First-principles data

Calculations on A15 Mo3Pt (space group Pm-3n, #223) with GAM yield a volume of the unit cell (Z = 2) of 125.2 Å³. Calculations on Ca2O3Zn (space group Pnma, #62) with PBEsol yield a volume of the conventional unit cell (24 atoms) of 296.2 Å³. With r2SCAN, we obtain for MnNiSn (space group P63/mmc) a unit cell volume of 91.65 Å³ and a number of formula units Z of 2. Calculations on CuInSiSe4 (space group I-4) with MS0 yield a volume of the conventional unit cell (14 atoms) of 355.1 Å³. With PET-OMAD-S (machine-learned potential), we obtain for CaO6SrW2 (space group P4/mmm, #123) a unit cell volume of 123.6 Å³, a number of formula units Z of 1 and a volume per atom of 12.36 Å³. With LDA, we obtain for Hg5SSe4 (space group R3m, #160) a unit cell volume (hexagonal axes) of 823.6 Å³ and a number of formula units Z of 3. Calculations on SrHfSb2 (space group R-3m) with PBEsol yield a unit cell volume (hexagonal axes) of 346.5 Å³, a number of formula units Z of 3 and a volume per atom of 28.88 Å³. Calculations on BaFe2O6Sn (space group P4/mmm, #123) with r2SCAN yield a unit cell volume of 117.1 Å³, a number of atoms in the cell of 10 and a volume per atom of 11.71 Å³. With PET-OMat-S (machine-learned potential), we obtain for RuS4Ti (space group Cmmm, #65) a volume of the unit cell of 224.4 Å³, a number of formula units Z of 2 and a volume per atom of 18.70 Å³. With PBEsol, we obtain for Mg2O7Zn5 (space group R3m, #160) a unit cell volume (hexagonal axes, Z = 3) of 496.2 Å³. Calculations on N3OTi3 (space group I-43m, #217) with r2SCAN yield a cell volume V of 596.4 Å³, a number of formula units Z of 8 and a volume per atom of 10.65 Å³. Calculations on Ti6CrGa2 (space group P-62m) with r2SCAN yield a volume of the unit cell of 148.2 Å³ and a number of atoms in the cell of 9. With PET-OMat-S (machine-learned potential), we obtain for rutile chromium dioxide (space group P4_2/mnm, #136) (remark: not the ground state) a conventional cell volume of 59.93 Å³ and a number of atoms in the cell of 6. With PBEsol, we obtain for MnRuSi2 (space group P21) a unit cell volume of 96.40 Å³, a number of atoms in the cell of 8 and a volume per atom of 12.05 Å³. With r²SCAN+D3(BJ), we obtain for Re2S3Se (space group Pm) a unit cell volume of 110.4 Å³ and a number of atoms in the cell of 6. With BEEF-vdW, we obtain for strontium peroxide (space group Cmcm, #63) a cell volume of 216.4 Å³ and a number of atoms in the cell of 12. With PET-OMAD-S (machine-learned potential), we obtain for N5Nb2TaZr2 (space group R3m, #160) a conventional cell volume (hexagonal axes) of 329.0 Å³ and a number of atoms in the cell of 30. Calculations on Al3Ge (space group Pm-3m, #221) with PBEsol yield a unit cell volume (Z = 1) of 66.81 Å³. Calculations on hexagonal Bi2Ge2Te5 with r²SCAN+rVV10 yield a volume of the conventional unit cell (9 atoms) of 280.5 Å³. With r2SCAN, we obtain for HgMg2SSe3Zn (space group Cm, #8) a cell volume V of 401.9 Å³, a number of formula units Z of 2 and a volume per atom of 25.12 Å³. With PBEsol, we obtain for body-centered cubic cadmium a unit cell volume of 42.71 Å³ and a number of atoms in the cell of 2. Calculations on TiAu2Al (space group P4/mmm) with HSE06 yield a unit-cell volume (Z = 1) of 66.06 Å³. Calculations on Mn2P2PtRu (space group Pmn2_1, #31) with MACE-MPA-0 (machine-learned potential) yield a volume of the unit cell (12 atoms) of 165.9 Å³. Calculations on Ac4GeI4Si (space group P2/m, #10) with rev-vdW-DF2 yield a conventional cell volume of 406.7 Å³ and a number of atoms in the cell of 10.